| formula | symmetry | functional | result |
|---|---|---|---|
| RuNa4H6 | R-3c | r2SCAN meta-GGA | phonon entropy at 50 K 18 J/(mol K); phonon entropy at 100 K 59 J/(mol K); phonon entropy at 200 K 132 J/(mol K); phonon entropy at 298 K 189 J/(mol K); phonon entropy at 600 K 322 J/(mol K); phonon entropy at 1000 K 442 J/(mol K) |
| PtMg2Si | P6_3/mmc | r2SCAN meta-GGA | heat capacity at 50 K and constant volume 21.2 J/(mol K); heat capacity at 100 K and constant volume 50.8 J/(mol K); heat capacity at 200 K and constant volume 80.0 J/(mol K); heat capacity at 298 K and constant volume 90.0 J/(mol K); heat capacity at 600 K and constant volume 97.2 J/(mol K); heat capacity at 1000 K and constant volume 98.8 J/(mol K) |